HISS predicts that Th2NSbO (P3m1) (on the lattice of Th2NAsO) has a computed lowest direct bandgap of 1.039 eV. r2SCAN gives LaCuSi2 (Cmcm) a L* value of 77, an a* value of 2, a colour coordinate b* of -1 and a C* value in CIELAB color space of 2. r2SCAN gives Sr2Mn2OSe2F2 (I4/mmm) (spins ferromagnetic) a maximum local spin moment of 4.447 μ_B. r2SCAN+U predicts that Ag2CuFeO4 (P2/m) (remark: without LO-TO splitting) has a top zone-centre optical mode of 613 1/cm. r2SCAN with HSE06 band edges predicts that a nickel-on-aluminum substitution in SrAl2GeO6 (C2/c) has an emission bandwidth at 300 K for hole capture by a center of charge -1 of 0.71 eV. r2SCAN gives BaPbBiSbO6 (R3) a V/N of 15.9 Å³ per atom. r2SCAN+rVV10 gives C14H14N4O6 (P-1) an average partial charge on carbon by Bader partitioning of 0.35 e, an average partial charge on hydrogen by Bader partitioning of 0.08 e, an average partial charge on oxygen by Bader partitioning of -0.70 e and an average partial charge on nitrogen by Bader partitioning of -0.45 e. r2SCAN predicts that V2Pd6Au (C2/m) has a d ln M/d ln V of 1.70 and a K of 172 GPa. r2SCAN+rVV10 with HSE06 band edges gives Fd-3m Ge(110) on P31c Si3N4(10-10) a valence band discontinuity ΔE_v (positive if higher in Ge) of 2.00 eV and a conduction band discontinuity ΔE_c (positive if higher in Ge) of -3.47 eV. PET-OMat-S (machine-learned potential) gives AgCr4NiTe8 (F-43m) a V/N of 25.7 Å³ per atom. r2SCAN with HSE06 band edges gives a hydrogen vacancy in LiZn(CO3)(OH) (Pmn21) an unpaired-electron count n_unp at a net charge of +1 of 0.00, an unpaired-electron count n_unp at a net charge of 0 of 1 and an unpaired-electron count n_unp at a net charge of -1 of 0.00. HSE06 + spin-orbit coupling gives conduction-band electrons in MgP2O6 (C2/c) a Seebeck coefficient at 300 K and a carrier concentration of 1e+18 cm⁻³ of -406 uV/K, a Seebeck coefficient at 300 K and a carrier concentration of 1e+19 cm⁻³ of -215 uV/K and a Seebeck coefficient at 300 K and a carrier concentration of 1e+20 cm⁻³ of -69 uV/K.